Simulation summary

Li2PO3F (space group R-3) by r2SCAN => bulk modulus 48 GPa
Co₇Fe (space group Pmmm) by r2SCAN => bulk modulus 207 GPa
Al₆NbZr (space group P4/mmm) by r2SCAN => bulk modulus 122 GPa
Ga₄Pt₆Sr (space group P6̄m2) by r2SCAN => bulk modulus 165 GPa
K4GeO4 (space group P-1) by r2SCAN => bulk modulus 40 GPa
CdHgSTe (space group I2₁2₁2₁) by r²SCAN+rVV10 => bulk modulus 51 GPa
Mg₂SrY (space group P4/mmm) by vdW-DF3-opt2 => bulk modulus 30 GPa
CaIn₃La₁₂ (space group P4/mmm) by r2SCAN => bulk modulus 30 GPa
C₃HfTi₂ (space group P3̄m1) by r2SCAN => bulk modulus 253 GPa
Hg₅S₄Te (space group R3m) by PBEsol => bulk modulus 54 GPa
Co₂Ga₃Ni (space group P4/mmm) by PET-OMat-S (machine-learned potential) => bulk modulus 163 GPa
Cu₆GeLi (space group P6̄m2) by PBEsol => bulk modulus 132 GPa
Ag₆S₈SnW (space group F4̄3m) by r2SCAN => bulk modulus 40 GPa
Li₄Fe(As₃O₉)₂·4H₂O (space group P1̄) by r²SCAN+U => bulk modulus 21 GPa
V2O5 (space group Pnma) by r²SCAN+U+rVV10 => bulk modulus 53 GPa; vs expt.: V2O5 (Pmmn): bulk modulus 50 GPa
Ru₄Y₅Zn (space group P4/mmm) by r2SCAN => bulk modulus 99 GPa